Calculated properties

DFT-HSE06 run on lutetium zirconium oxide Lu2Zr4O11 [Cm] finished: computed E_g^dir = 5.72 eV
DFT-r2SCAN run on V3Co4Ga [P4/mmm] finished: interband imaginary permittivity ε″ at 3 eV = 29, interband imaginary permittivity ε″ at 5 eV = 7.9
DFT-HSE06 run on C10H16O5 [P-1] finished: computed VBM–CBM gap = 5.8 eV
DFT-r2SCAN run on Ta3Mo2Rh intermetallic [Cmmm] finished: Ta 5d electron count per atom (filled states) = 3.8, Ta 5d-band center vs. E_F (occupied states) = -2.71 eV, Mo 4d electron count per atom (filled states) = 5.4, Mo 4d-band center vs. E_F (occupied states) = -2.34 eV, Rh 4d electron count per atom (filled states) = 8.2, Rh 4d-band center vs. E_F (occupied states) = -3.60 eV
DFT-r2SCAN run on Sc4FeRu3 intermetallic [I4/mmm] finished: net magnetic moment μ = 0.0 μB per atom
DFT-r2SCAN run on Y3Se2S [P-3m1] finished: V/N = 23 Å³/atom
DFT-r2SCAN run on TiSn2O4 [P42/mbc] finished: density = 5.38 g/cm^3
DFT-r2SCAN run on RbSr(CO3)F [P-6m2] finished: bulk modulus = 50 GPa
DFT-r2SCAN run on nickel platinum phosphide NiPtP [P21/m] finished: DOS at E_F = 0.42 per eV per atom
DFT-r2SCAN run on CuWMoO7 [P-1] finished: V/N = 13 Å³/atom
r2SCAN+rVV10 run on Sr2CuO2I2 [I4/mmm], T/K = 300 finished: a-axis lattice thermal conductivity of a single 100 nm grain = 3.5 W/m-K, intragrain lattice thermal conductivity along b for a grain size of 100 nm = 3.5 W/m-K, phonon thermal conductivity in the c direction inside one 100 nm grain = 0.37 W/m-K
r2SCAN+rVV10 run on magnesium cadmium telluride Mg2CdTe3 [Cc], T/K = 300 finished: median mean free path (MFP) of heat-conducting phonons = 160 nm, v_median of heat-carrying phonons = 1.8 km s⁻¹, median phonon lifetime (heat-carrying modes) = 90 ps
DFT-HSE06 run on copper tin fluoride Cu2SnF8 [C2/m] finished: computed E_g^dir = 4.41 eV, computed electronic band gap E_g with SOC included = 4.00 eV
r2SCAN+U run on LiNpCl5 [C2/c] finished: volume magnetization μ_0M = 0.16 T
GW (G0W0@r2SCAN) run on B2SbAs [Cm], +3% [100] uniaxial strain, lateral dimensions fixed finished: computed VBM–CBM gap = 1.2 eV
DFT-r2SCAN run on Cs2RbCo(CN)6 [P21/c] finished: Rb quadrupolar coupling constant C_Q (absolute value) = 4.71 MHz, frequency of the uppermost Rb NQR line = 2.60 MHz, zz component of the Co electric-field-gradient tensor in its principal axis system = -0.35 ×10²¹ V/m², Co quadrupolar asymmetry parameter η_Q = 0.90, Co quadrupolar coupling constant C_Q (absolute value) = 3.51 MHz, frequency of the uppermost Co NQR line = 0.687 MHz
r2SCAN+rVV10 run on NbOBr2 [C2] finished: O quadrupolar coupling constant C_Q (absolute value) = 1.51 MHz, frequency of the uppermost O NQR line = 0.450 MHz
DFT-r2SCAN run on Ti4RhPd intermetallic [Cmmm] finished: mean Bader effective charge Q_B of Rh = -1.66 e, mean Bader effective charge Q_B of Pd = -1.42 e
r2SCAN+rVV10 run on film of ZrRh3(110) on Pb2ZrTiO6(110) [perovskite (100)] finished: shortest distance across the interface = 2.08 Å, interfacial dipole = 0.71 eV
r2SCAN+rVV10 run on SrPdPtBi2 intermetallic [P21/m] finished: mean Bader effective charge Q_B of Sr = 1.45 e, mean Bader effective charge Q_B of Pd = -0.62 e, mean Bader effective charge Q_B of Pt = -1.14 e, mean Bader effective charge Q_B of Bi = 0.16 e
HLE17 run on tungsten titanium tin selenide WTiSn2Se8 [C2/m], under biaxial strain of +1% in the (001) plane, other dimensions fixed (remark: doubtful: the average over energy may be far from the value at the Fermi level itself, and can even change the other way) finished: average DOS within approximately ±0.4 eV of the Fermi level = 0.515 states/eV per atom
r2SCAN+rVV10 run on C19H15N3O [P-1] finished: energy above the ground-state hull = 254 meV atom⁻¹, cohesive energy of the solid = 5.21 eV/atom, density = 1.42 g/cm^3
HSE06 + SOC run on strontium zinc nitride SrZn2N2 [P-3m1] finished: undoped thermopower at 900 K with ∇T along a = -560 uV/K, undoped c-axis Seebeck coefficient at 900 K = -684 uV/K
rVV10 run on YAu3 [Pmmn] finished: V/N = 21 Å³/atom